GGA-PBE run on tetragonal BaMn2Sb2 (space group I4/mmm) (remark: not the ground state) finished: unit cell volume = 272.6 Å³, number of formula units Z = 2
BEEF-vdW run on SiP4Se7 (space group P-3m1) finished: unit cell volume = 265.3 Å³, number of formula units Z = 1, volume per atom = 22.11 Å³
r²SCAN run on rhombohedral GaIn4As3Bi2 (space group R3m) finished: unit cell volume (hexagonal axes) = 931.8 Å³, number of atoms in the cell = 30
GGA-PBEsol run on NiCu3 (space group Pmm2) finished: unit cell volume (Z = 1) = 44.28 Å³